When CsYHgTe3 in Cmcm is calculated with r2SCAN meta-GGA, the total magnetic moment is 0.00 μB/formula unit.

When Li<sub>2</sub>CrOBr<sub>5</sub> in Cm is calculated with PBEsol+SOC (remark: another spin order may be lower), the total magnetic moment is 1.00 μB/formula unit.

When CaHfH<sub>4</sub> in I4<sub>1</sub>/amd is calculated with r2SCAN meta-GGA, the total magnetic moment is 0.00 μB/formula unit.

We ran GGA-PBEsol on TiCrC<sub>2</sub> in P6<sub>3</sub>/mmc and found that its total magnetic moment is 0.00 μB/formula unit.

When CuMg<sub>2</sub>As<sub>2</sub>O<sub>8</sub> in P-1 is calculated with rev-vdW-DF2+U (remark: other calculations of this phase find no net moment), the total magnetic moment is 1.00 μB/formula unit.

We ran r2SCAN meta-GGA on Mn<sub>3</sub>Te<sub>4</sub> in Fd-3m and found that its total magnetic moment is 13.00 μB/formula unit.

When Pb<sub>2</sub>Ti<sub>3</sub>O<sub>8</sub> in C2/m is calculated with r²SCAN+rVV10, the total magnetic moment is 0.00 μB/formula unit.

When Co<sub>4</sub>Ti<sub>3</sub>Ni in Im-3m is calculated with r2SCAN meta-GGA (remark: another spin order may be lower), the total magnetic moment is 2.82 μB/formula unit.

We ran r2SCAN meta-GGA on Pb<sub>2</sub>SnF<sub>6</sub> in Imm2 and found that its total magnetic moment is 0.00 μB/formula unit.

We ran r2SCAN meta-GGA on RuNiPt2 in Fm-3m (remark: another spin order may be lower) and found that its total magnetic moment is 2.85 μB/formula unit.

We ran r2SCAN meta-GGA on orthorhombic PaTaO5 in Pma2 and found that its total magnetic moment is 0.00 μB/formula unit.

We ran r2SCAN meta-GGA on BaPd<sub>2</sub>Cd<sub>9</sub> in I4<sub>1</sub>/amd and found that its total magnetic moment is 0.00 μB/formula unit.

We ran GGA-PBEsol on alpha-Sr<sub>2</sub>VO<sub>4</sub> in I4/mmm (remark: other calculations of this phase find no net moment) and found that its total magnetic moment is 0.79 μB/formula unit.

We ran WC on MnSi2 in P6422 (remark: another spin order may be lower) and found that its total magnetic moment is 0.99 μB/formula unit.

We ran r2SCAN meta-GGA on Li<sub>2</sub>ZnSiO<sub>4</sub> in Pmn2<sub>1</sub> and found that its total magnetic moment is 0.00 μB/formula unit.

When MoB<sub>2</sub>C in R-3m is calculated with r2SCAN meta-GGA, the total magnetic moment is 0.00 μB/formula unit.

We ran r2SCAN meta-GGA on Co<sub>6</sub>Al<sub>5</sub>Ge in Cmmm (remark: other calculations of this phase find no net moment) and found that its total magnetic moment is 2.36 μB/formula unit.

We ran GGA-PBEsol on RhMnNi<sub>2</sub>Se<sub>8</sub> in C2/m (remark: not the ground state) and found that its total magnetic moment is 2.73 μB/formula unit.

We ran r2SCAN meta-GGA on CaMn<sub>2</sub>N<sub>2</sub> in Imm2 and found that its total magnetic moment is 0.00 μB/formula unit.

When Sr<sub>2</sub>MnTiO<sub>6</sub> in P4/mmm is calculated with GGA-PBEsol, the total magnetic moment is 0.00 μB/formula unit.

When Ga<sub>2</sub>Te<sub>3</sub> in Fd-3 is calculated with r²SCAN+rVV10, the total magnetic moment is 0.00 μB/formula unit.

We ran r²SCAN+U+rVV10 on Na<sub>2</sub>SrMnBr<sub>8</sub> in P2/m and found that its total magnetic moment is 3.0 μB/formula unit.

When Eu<sub>2</sub>PI in R-3m is calculated with HSE06 hybrid DFT, the total magnetic moment is 14.0 μB/formula unit.

When AlSbFe<sub>2</sub>O<sub>6</sub> in R3 is calculated with mBJ, the total magnetic moment is 0.00 μB/formula unit.

We ran r2SCAN meta-GGA on LiCa<sub>2</sub>RhH<sub>6</sub> in Fm-3m and found that its total magnetic moment is 0.00 μB/formula unit.

We ran r2SCAN meta-GGA on MnFeP<sub>2</sub> in Pmc2<sub>1</sub> and found that its total magnetic moment is 0.00 μB/formula unit.

When VSn<sub>2</sub>S<sub>6</sub> in P-3m1 is calculated with HSE06 hybrid DFT (remark: another spin order may be lower), the total magnetic moment is 1.00 μB/formula unit.

We ran r2SCAN meta-GGA on SiO2 in I-42d and found that its total magnetic moment is 0.00 μB/formula unit.

When WMoRu<sub>2</sub> in Pmm2 is calculated with SCAN, the total magnetic moment is 0.00 μB/formula unit.

When Ni8MnS8 in Fm-3m is calculated with r2SCAN meta-GGA, the total magnetic moment is 0.77 μB/formula unit.

We ran r²SCAN+rVV10 on LaTcB<sub>2</sub> in Amm2 and found that its total magnetic moment is 0.00 μB/formula unit.

We ran HSEsol on Li<sub>2</sub>BaBi<sub>2</sub> in I4/mmm and found that its total magnetic moment is 0.00 μB/formula unit.